DFT results

At the r2SCAN meta-GGA level, TbOBr (R-3m, #166) (remark: or more) shows a largest principal value of the conduction-band effective mass tensor of 50 m₀.